Computed values

According to rigid-ion Morse (force field), Mg4ZnNi3O8 (P-6m2) has a conventional cell volume (16 atoms) of 177.5 Å³.
At the PBEsol level, Co3IrAl4 (Pmmm) shows a cell volume (Z = 1) of 94.94 Å³.
According to MACE-MPA-0 (machine-learned potential), K2HfRuO6 (Fm-3m) has a volume of the conventional unit cell of 524.4 Å³, a number of formula units Z of 4 and a volume per atom of 13.11 Å³.
According to rVV10, FeIr6Cu (P4/mmm) has a cell volume of 114.8 Å³ and a number of formula units Z of 1.
According to r2SCAN, Ca4Zn2N2BiSb (I4/mmm) has a cell volume V of 409.1 Å³ and a number of formula units Z of 2.
According to PBEsol, Li3Cd (Fm-3m) has a unit-cell volume (Z = 4) of 285.0 Å³.
At the r²SCAN+rVV10 level, PtI3Cl (Cc) shows a unit cell volume of 680.8 Å³ and a number of formula units Z of 4.
At the optB88-vdW level, Nb4H3Se2S6 (P6_3/mmc) shows a unit cell volume of 498.6 Å³ and a number of atoms in the cell of 30.
At the PET-OMat-S (machine-learned potential) level, Li2TaNbO6 (R3) shows a volume of the conventional unit cell (hexagonal axes) of 327.9 Å³, a number of atoms in the cell of 30 and a volume per atom of 10.93 Å³.
At the r²SCAN0 level, Be2ZrF8 (I4/m) shows a unit cell volume of 283.8 Å³ and a number of atoms in the cell of 22.
According to PBE+D3(BJ), TiMo2ReS8 (P3m1) has a conventional cell volume (Z = 1) of 208.9 Å³.
At the LDA level, beta-silicon nitride shows a volume of the conventional unit cell (14 atoms) of 143.8 Å³.